compound	space group	method	result
rhombohedral LuCo$_3$ intermetallic	R$\bar{3}$m	vdW-DF3-opt2	cell volume V (hexagonal axes, 36 atoms) 491.4 Å³
tetragonal Ti$_2$NbAl intermetallic	P4/mmm	MACE-MPA-0 (machine-learned potential)	unit cell volume (Z = 1) 68.94 Å³
Rb2UPuS4	P2/m	r²SCAN+rVV10	unit cell volume 227.4 Å³; number of formula units Z 1; volume per atom 28.43 Å³
tetragonal palladium silver silicide Pd$_5$AgSi	P4/mmm	HISS	volume of the conventional unit cell (7 atoms) 107.7 Å³; volume per atom 15.38 Å³
hexagonal magnesium nickel phosphide Mg$_5$Ni$_9$P$_7$	P$\bar{6}$	r²SCAN	cell volume V 268.4 Å³; number of atoms in the cell 21
B1 manganese monoxide	-	r²SCAN	conventional cell volume 86.08 Å³; number of atoms in the cell 8; volume per atom 10.76 Å³
rhombohedral bismuth cobalt sulfide BiCoS$_2$	R$\bar{3}$m	r²SCAN	unit cell volume (hexagonal axes, Z = 3) 238.0 Å³
Mg3Hf2Nb2S8	Cm	r²SCAN	volume of the conventional unit cell (Z = 2) 529.2 Å³